Simulation summary

Compound	Symmetry	Functional	Result
trigonal C<sub>3</sub>Ge<sub>2</sub>NbSi<sub>4</sub>	P3m1	MACE-MPA-0 (machine-learned potential)	volume of the unit cell 140.1 Å³; number of atoms in the cell 10
monoclinic S<sub>3</sub>SeTi<sub>5</sub>	Cm	r²SCAN	volume of the unit cell 303.7 Å³; number of formula units Z 2; volume per atom 16.87 Å³
tetragonal AlCa<sub>2</sub>FeO<sub>3</sub>P	P4/nmm	r²SCAN	volume of the unit cell (Z = 2) 204.8 Å³; volume per atom 12.80 Å³
tetragonal CeN<sub>2</sub>Sr	P4/nmm	r²SCAN	volume of the unit cell (Z = 4) 277.1 Å³; volume per atom 17.32 Å³
TlPb2InSe4	Cmcm	r²SCAN+rVV10	volume of the unit cell (32 atoms) 968.3 Å³
tetragonal BaGaIn	P4/nmm	r²SCAN	volume of the unit cell (6 atoms) 184.6 Å³
Ti8Co3Ag	P4/mmm	r²SCAN	volume of the unit cell (12 atoms) 181.2 Å³
K2SiBr6	Fm-3m	r²SCAN+rVV10	volume of the unit cell 1047 Å³; number of formula units Z 4
cubic AgCuGaSc	F-43m	r²SCAN	volume of the unit cell 256.9 Å³; number of atoms in the cell 16
rhombohedral HfMgO<sub>3</sub>	R-3	r²SCAN	volume of the unit cell (hexagonal axes, 30 atoms) 343.9 Å³
cubic Mg<sub>4</sub>Mn<sub>6</sub>O<sub>15</sub>Rb	Im-3m	r²SCAN	volume of the unit cell 564.7 Å³; number of atoms in the cell 52
C14H19BF2O3	P-1	r²SCAN+rVV10	volume of the unit cell (78 atoms) 625.6 Å³